First-principles data

We ran r²SCAN on europium arsenate (I4₁/amd, tetragonal) and found that its cell volume is 330.2 Å³ and its number of formula units Z is 4.

We ran rVV10 on MnGeO₄ (C2/m, monoclinic) and found that its unit cell volume (12 atoms) is 132.2 Å³.

When Ti3O4 (I4/mmm) is calculated with r²SCAN, the unit cell volume (Z = 2) is 138.7 Å³ and the volume per atom is 9.910 Å³.

We ran r²SCAN on Hf₂Zr₃Ir₃H (P6₃/mcm, hexagonal) and found that its conventional cell volume (Z = 2) is 309.1 Å³.

We ran r²SCAN on Ti₃O₂N₂ (Cmmm, orthorhombic) and found that its unit cell volume (Z = 2) is 144.6 Å³.

We ran GGA-PBEsol on silicon carbide (Cm, monoclinic) and found that its volume of the unit cell (Z = 10) is 210.8 Å³.

We ran r2SCAN+rVV10 on Mg₃Mn₂HgS₆ (P3m1, trigonal) (remark: not the ground state) and found that its unit cell volume (12 atoms) is 273.9 Å³.

When ScTa₅ (P-62m, hexagonal) is calculated with OFR2, the unit-cell volume (Z = 1) is 112.9 Å³.

We ran HSE on MoV₂C₂ (R-3m, rhombohedral) and found that its unit-cell volume (hexagonal axes) is 157.3 Å³ and its number of formula units Z is 3.

We ran GGA-PBE on SrAuBi (P6₃/mmc, hexagonal) and found that its cell volume V (6 atoms) is 184.8 Å³.

When La₄Y₇Mg₇Zn₂ (P4mm, tetragonal) is calculated with r²SCAN, the unit cell volume (20 atoms) is 564.8 Å³.

When LiScSn₂O₆ (R3, rhombohedral) is calculated with N12-SX, the volume of the unit cell (hexagonal axes) is 344.7 Å³, the number of atoms in the cell is 30 and the volume per atom is 11.49 Å³.

When SrMg9Ag3 (C2/m) is calculated with r²SCAN, the unit cell volume (Z = 2) is 579.0 Å³.

When VH (Cccm) is calculated with r2SCAN-L, the volume of the unit cell (Z = 4) is 63.39 Å³ and the volume per atom is 7.924 Å³.

When LaNiGa₂ (Cmmm, orthorhombic) is calculated with r²SCAN, the cell volume (Z = 4) is 316.0 Å³.

We ran HISS+SOC on Ti3Ta3GeSi2 (P-62m) and found that its volume of the conventional unit cell (9 atoms) is 140.5 Å³.

When YPd2Sn (P63/mmc) is calculated with GGA-PBEsol, the unit cell volume (8 atoms) is 157.0 Å³.

When Ge2TeSe6 (P-31m) is calculated with rev-vdW-DF2, the volume of the conventional unit cell is 223.7 Å³ and the number of atoms in the cell is 9.

We ran r²SCAN on Mo4N3 (I4/mmm) and found that its unit cell volume is 154.0 Å³ and its number of atoms in the cell is 14.

We ran PET-OMat-S (machine-learned potential) on Be₂Zn₄Te₃Se₃ (Cm, monoclinic) and found that its unit-cell volume is 583.3 Å³ and its number of atoms in the cell is 24.

When K₃Mo₁₀O₃₀ (C2/m, monoclinic) is calculated with SCAN, the cell volume V (86 atoms) is 1210 Å³ and the volume per atom is 14.07 Å³.

When Rb₄ZrTiBi₄ (I222, orthorhombic) is calculated with mBEEF, the unit cell volume is 895.2 Å³ and the number of atoms in the cell is 20.

We ran DFT-LDA on Sr₄PtAu (P4/mmm, tetragonal) and found that its volume of the conventional unit cell is 192.4 Å³ and its number of atoms in the cell is 6.

When PtPd₂NiGe₄ (Pm, monoclinic) is calculated with GGA-PBE, the volume of the unit cell (8 atoms) is 127.8 Å³.

We ran HSE on LaAu₄Sn₃ (P4/mmm, tetragonal) and found that its unit-cell volume (Z = 1) is 190.0 Å³.

When BaY₄In₅ (P4/mmm, tetragonal) is calculated with GGA-PBEsol, the cell volume V is 273.6 Å³ and the number of formula units Z is 1.

We ran GGA-PBEsol on YZr₃ (P6₃/mmc, hexagonal) and found that its unit-cell volume (Z = 2) is 193.1 Å³ and its volume per atom is 24.13 Å³.

We ran r2SCAN+D3(BJ)-ATM on ScF3 (Pm-3m) and found that its unit cell volume (Z = 1) is 65.20 Å³ and its volume per atom is 16.30 Å³.

We ran r2SCAN+rVV10 on Ba3Ac2Sb2Se3 (R3m) and found that its cell volume V (hexagonal axes) is 1123 Å³ and its number of atoms in the cell is 30.

When Ba₂ZnF₆ (I4/mmm, tetragonal) is calculated with HSE, the volume of the conventional unit cell is 277.2 Å³ and the number of atoms in the cell is 18.

We ran r²SCAN on Y₂GaIrW₂O₁₂ (P2₁, monoclinic) and found that its cell volume V (Z = 2) is 418.0 Å³.

When antimony pentoxide (C2/c, monoclinic) is calculated with rVV10, the unit cell volume is 341.3 Å³, the number of atoms in the cell is 28 and the volume per atom is 12.19 Å³.